Simulation summary

tetragonal Zn4Au3Ir (space group P4/mmm, No. 123) / r2SCAN meta-GGA / density of states at the Fermi energy 0.24 per eV per atom
monoclinic Cd2Ba3Sb4 (space group C2/m, No. 12) / r2SCAN+rVV10 / N(E_F) including spin-orbit coupling 0.11 per eV per atom
hexagonal Sn3AlZr5 (space group P63/mcm, No. 193) / r2SCAN meta-GGA / 4d orbital population per Zr atom (occupied states) 3.2 / centroid of the occupied Zr 4d PDOS (E_F = 0) -1.63 eV / 3p orbital population per Al atom (occupied states) 2.1 / centroid of the occupied Al 3p PDOS (E_F = 0) -2.59 eV / 5s orbital population per Sn atom (occupied states) 1.3 / centroid of the occupied Sn 5s PDOS (E_F = 0) -7.71 eV
(100)-oriented cubic Si3As2H6 surface (space group I213, No. 199) / r2SCAN meta-GGA / specific surface energy 0.28 J/m2
trigonal PdFrIO6 (space group P312, No. 149) / r2SCAN meta-GGA / V_zz at the O nucleus -14.7 ×10²¹ V/m² / electric field gradient asymmetry η at the oxygen nucleus 0.68 / O quadrupolar coupling constant C_Q (absolute value) 9.07 MHz / position of the highest-frequency peak in the oxygen NQR spectrum 2.53 MHz
tetragonal ZnBaSb2 (space group I4/mmm, No. 139) / r2SCAN+rVV10 / ⟨ε_2^inter⟩ (800–2500 nm) 7.7
monoclinic CeKRb2Cl6 (space group P21/c, No. 14) / r2SCAN+U / 4p orbital population per Rb atom (occupied states) 6.0 / rubidium 4p band centre (filled states only, valence band top at zero) -10.53 eV / 3p orbital population per K atom (occupied states) 6.0 / potassium 3p band centre (filled states only, valence band top at zero) -13.10 eV / 5d orbital population per Ce atom (occupied states) 1.6 / 4f orbital population per Ce atom (occupied states) 1.2
triclinic ZnK4Si2O7 (space group P-1, No. 2) / r2SCAN with spin–orbit coupling / magnitude of the valence-band spin splitting 0.00 meV / VB spin-splitting coefficient α 0.00 eV Å / spin-splitting energy ΔE (CB) 0.00 meV / conduction-band spin-splitting constant α 0.00 eV Å
hexagonal InMn (space group P6/mmm, No. 191) / HSE06 hybrid DFT / formation energy 0.05 eV atom⁻¹
monoclinic La6SbAs3Te2 (space group C2/m, No. 12) / r2SCAN+rVV10 / La 5d partial density of states at the Fermi level per eV per La atom 0.57 / La 4f partial density of states at the Fermi level per eV per La atom 0.079 / Sb 5s partial density of states at the Fermi level per eV per Sb atom 0.002 / Sb 5p partial density of states at the Fermi level per eV per Sb atom 0.096 / As 4s partial density of states at the Fermi level per eV per As atom 0.002 / As 4p partial density of states at the Fermi level per eV per As atom 0.062
Pb(111) on YF3(111) (β-YF3 structure) / r2SCAN+rVV10 with HSE06 band edges / n-type barrier height 3.96 eV
orthorhombic GaRh2Y2 (space group Immm, No. 71) / r2SCAN meta-GGA / Y 4d partial density of states at the Fermi level per eV per Y atom 0.49 / Rh 4d partial density of states at the Fermi level per eV per Rh atom 0.33 / Ga 4s partial density of states at the Fermi level per eV per Ga atom 0.037 / Ga 4p partial density of states at the Fermi level per eV per Ga atom 0.54
trigonal ordered Pb2CdSe2.5Te0.5 (space group P-3m1, No. 164), under biaxial strain of +0.75% in the (0001) plane / DFT (PBEsol) / lowest optical-branch frequency at the BZ center (negative for an imaginary mode) 28.12 cm-1
orthorhombic Mo2HoKO8 (space group Pbcn, No. 60) / r2SCAN meta-GGA (remark: without LO-TO splitting) / ω_max(Γ) 971 cm-1
orthorhombic Au4Pt (space group Cmmm, No. 65) / r2SCAN meta-GGA / colour parameter L* 80 / a* 1 / CIE 1976 b* coordinate 5 / CIELAB chroma C* 5
monoclinic CoTi2O10P2 (space group P21/c, No. 14), absolute temperature 300 K / r2SCAN+U / frequency at 50% cumulative lattice thermal conductivity 76 cm-1 / frequency at 90% cumulative lattice thermal conductivity 238 cm-1